Task: estimate the r2SCAN result for CoP in #36.
Answer: average Bader volume per Co atom 9.7 Å³ and average Bader volume per P atom 13.6 Å³

Q: What does r2SCAN give for La2Rh3IrSi4 in #115?
A: The average Bader volume per La atom is 20.2 Å³, the average Bader volume per Rh atom is 18.8 Å³, the average Bader volume per Ir atom is 22.1 Å³ and the average Bader volume per Si atom is 14.4 Å³.

Task: estimate the r2SCAN result for Y2Ag2Zn3 in #12.
Answer: average Bader volume per Y atom 16.8 Å³, average Bader volume per Ag atom 24.6 Å³ and average Bader volume per Zn atom 18.6 Å³

Q: What does r²SCAN+rVV10 give for NaB3H8 in #59?
A: The average Bader volume per Na atom is 9.6 Å³, the average Bader volume per B atom is 4.9 Å³ and the average Bader volume per H atom is 9.6 Å³.

Task: estimate the r2SCAN result for LiTaN2 in #15.
Answer: average Bader volume per Li atom 3.0 Å³, average Bader volume per Ta atom 9.6 Å³ and average Bader volume per N atom 14.1 Å³

Task: estimate the r2SCAN result for Ca4Pt2Zn3 in #12.
Answer: average Bader volume per Ca atom 17.0 Å³, average Bader volume per Pt atom 32.1 Å³ and average Bader volume per Zn atom 26.8 Å³

Q: What does r²SCAN+rVV10 give for C15H18O3S in #4?
A: The average Bader volume per C atom is 9.4 Å³, the average Bader volume per H atom is 6.2 Å³, the average Bader volume per O atom is 17.6 Å³ and the average Bader volume per S atom is 6.8 Å³.

Task: estimate the r2SCAN result for La4Pd12In in #229.
Answer: average Bader volume per La atom 19.7 Å³, average Bader volume per Pd atom 19.3 Å³ and average Bader volume per In atom 17.9 Å³